{"formula": "cubic KBa₄B₃N₆", "sg": "Im3̄m", "xc": "r²SCAN", "net magnetic moment μ [μ_B/atom]": 0.0}
{"formula": "tetragonal In₅P₄Sb", "sg": "I4̄m2", "case": "-1% biaxial strain in the (001) plane", "xc": "HSE12", "calculated band gap E_g [eV]": 1.0}
{"formula": "triclinic C₂₄H₂₆N₂O₁₄Zn₂", "sg": "P1̄", "xc": "r2SCAN+rVV10", "energy above hull (E_hull) [meV/atom]": 169, "E_coh per atom [eV atom⁻¹]": 4.91, "calculated density [g/cc]": 1.85}
{"formula": "trigonal BiInTeO₆", "sg": "P312", "xc": "Meep, on r2SCAN with the gap of HSE06", "efficiency of one zone of a flat lens at a wavelength of 633 nm [%]": 36.8}
{"formula": "tetragonal YAuSb₂", "sg": "P4/nmm", "xc": "r²SCAN", "C_abs/V of a small sphere in water (400–700 nm) [μm²/μm³]": 12, "C_abs/V of a small sphere in water (700–1350 nm) [μm²/μm³]": 4.9}
{"formula": "monoclinic Na₂PbUS₄", "sg": "P2/m", "xc": "r²SCAN", "hole effective mass along the b axis [m₀]": 0.91}
{"formula": "KTaO3/SrTiO3 on SrTiO3(001)", "xc": "a dielectric-dependent hybrid + spin-orbit coupling", "remark": "this method failed a lab check: barrier for electrons", "band offset CBM(SrTiO₃) − CBM(KTaO₃) [eV]": 0.121}
{"formula": "monoclinic Cs₆Ag₂Br₃Cl", "sg": "C2/m", "xc": "r2SCAN+rVV10", "electron band mass [m₀]": 0.66}
{"formula": "triclinic CaGeO₃", "sg": "P1̄", "case": "hydrogen at an interstitial site, in the growth that favours it most", "xc": "r2SCAN with HSE06 band edges", "ΔE_f(q = +1) with the Fermi energy at the VBM [eV]": -2.46, "ΔE_f(q = -1) with the Fermi energy at the VBM [eV]": 5.72}
{"formula": "monoclinic Tl₂BiPuS₄", "sg": "P2/m", "xc": "r2SCAN+rVV10", "hole effective mass at 15° from the a axis [m₀]": 44, "hole effective mass along the b axis [m₀]": 50}
{"formula": "tetragonal Zn₅In₂S₈", "sg": "I4̄m2", "case": "electrons", "xc": "r2SCAN + spin-orbit coupling", "peak relaxation-time-normalized power factor at 900 K with S at least 100 μV K⁻¹ in absolute value [×10¹⁰ W/(m K² s)]": 9.0}
{"formula": "monoclinic Cu₃(SeO₃)₂Br₂", "sg": "C2/m", "case": "at 300 K", "xc": "r2SCAN+rVV10", "force from third-order IFCs as % of that from second-order IFCs at classical thermal displacements": 16, "percentage share of four-phonon interactions in the scattering of heat-conducting phonons": 20, "wave-like tunneling share of κ_L in percent": 14}
{"formula": "rhombohedral Mg₂AuCu₃", "sg": "R3̄m", "xc": "EAM (force field)", "remark": "doubtful: it relaxed to a cell whose proportions differ from the given one's by over 8%", "elastic stiffness coefficient c44 [GPa]": 33.15, "polycrystalline Poisson's ratio ν (Hill average)": 0.356, "longitudinal wave velocity of the polycrystalline aggregate [km s⁻¹]": 4.403, "transverse wave speed c_T in a polycrystalline solid [km s⁻¹]": 2.082, "Debye temperature from elastic wave velocities [K]": 276.2}
{"formula": "orthorhombic SrPtAu₂In", "sg": "Imm2", "xc": "r²SCAN", "DOS at E_F [per eV per atom]": 0.40}
{"formula": "tetragonal CaHgZn₂Te₄", "sg": "I4̄", "xc": "HSE", "calculated direct band gap [eV]": 1.537}
{"formula": "monoclinic K₃NaTh₂Te₆", "sg": "C2/m", "xc": "r2SCAN+rVV10", "calculated smallest direct gap [eV]": 1.55, "calculated E_g^SOC [eV]": 1.36}
{"formula": "trigonal CaCrTeO₆", "sg": "P3̄1c", "xc": "r²SCAN", "rms vibrational amplitude of oxygen in the c direction at 298 K [Å]": 0.088, "root mean square atomic displacement (O, ⊥ c, 298 K) [Å]": 0.082}
{"formula": "CaNiSi", "sg": "C2/m", "xc": "r²SCAN", "L* (CIELAB colour)": 75, "CIELAB a* (+ red, − green)": 2, "b* (CIELAB color)": 8, "C*_ab": 8}
{"formula": "orthorhombic LiO₂", "xc": "r²SCAN", "centroid of the phonon DOS [cm⁻¹]": 391, "Debye temperature from the mean lattice vibrational frequency [K]": 749, "largest phonon DOS gap [cm⁻¹]": 648, "vibrational energy at 0 K [meV/atom]": 72.6, "specific heat capacity at constant volume c_V (T = 298 K) [J/g·K]": 1.46}
{"formula": "monoclinic Tl₂Cu(CO₃)₂", "sg": "P2₁/c", "xc": "r²SCAN", "hole effective mass along the b axis [m₀]": 2.2, "effective mass of holes at 2° to the c-axis [m₀]": 3.2}
{"formula": "rhombohedral TlNbO₃", "sg": "R3̄", "xc": "r2SCAN+rVV10", "compression modulus [GPa]": 50}
{"formula": "Al(110) [Fm3̄m]/CsN₃(100) [I4/mcm]", "xc": "r2SCAN+rVV10", "remark": "this method failed a lab check: work of separation", "ideal work of separation [J/m^2]": 0.436}
{"formula": "cubic V₆CoSi", "sg": "Pm3̄", "xc": "r²SCAN", "modulus of the cobalt nuclear quadrupole coupling e²Qq/h [MHz]": 8.05, "highest Co NQR frequency [MHz]": 1.63, "V_zz(Si) [×10²¹ V/m²]": 0.09, "η_Q(Si)": 0.27}
{"formula": "rhombohedral Be₃Cd₂Zn₂S₇", "sg": "R3m", "xc": "GGA-PBEsol", "electron band mass [m₀]": 0.26}
{"formula": "tetragonal CaPtGaAl₂", "sg": "I4mm", "xc": "r²SCAN", "average Bader volume of Ca [Å³]": 13.9, "average Bader volume of Pt [Å³]": 35.6, "average Bader volume of Ga [Å³]": 27.1, "average Bader volume of Al [Å³]": 9.7}
{"formula": "orthorhombic Fe₅Rh", "sg": "Cmmm", "xc": "r²SCAN", "C11 [GPa]": 303, "C12 [GPa]": 106, "C13 [GPa]": 157, "C22 [GPa]": 318, "C23 [GPa]": 155, "C33 [GPa]": 265}
{"formula": "monoclinic RbCaVI₂Cl₄", "sg": "C2", "case": "spins ferromagnetic", "xc": "HSE", "calculated band gap E_g [eV]": 2.6}
{"formula": "monoclinic C₄H₁₂CoO₉", "sg": "Cc", "xc": "r2SCAN+U+rVV10", "dE_g/dP [meV/GPa]": -123, "calculated slope of E_g versus the natural logarithm of volume [eV]": 3.04, "calculated V(∂E_g^dir/∂V) [eV]": 3.04, "log-log slope of magnetic moment versus volume": 0.00, "bulk modulus (K) [GPa]": 24.6}
{"formula": "rhombohedral Na₃LuCl₆", "sg": "R3̄", "xc": "HSE", "calculated largest spacing between adjacent energy levels near the Fermi level [eV]": 6.889, "calculated energy gap between occupied and unoccupied states [eV]": 6.889}
{"formula": "orthorhombic AlAm₃O₆", "sg": "Cmc2₁", "xc": "r²SCAN", "electron band mass [m₀]": 22.00}
{"formula": "monoclinic MgRh₂Ge₂", "sg": "P2₁/m", "xc": "r²SCAN", "Rh 4d orbital occupancy per atom": 8.5, "band center ε_4d − E_F of occupied Rh states [eV]": -3.09, "Ge 4s orbital occupancy per atom": 1.4, "band center ε_4s − E_F of occupied Ge states [eV]": -9.56, "Ge 4p orbital occupancy per atom": 2.8, "band center ε_4p − E_F of occupied Ge states [eV]": -4.23}
{"formula": "orthorhombic Ba₂AlSi", "sg": "Amm2", "xc": "r²SCAN", "net magnetic moment μ [μ_B/atom]": 0.2}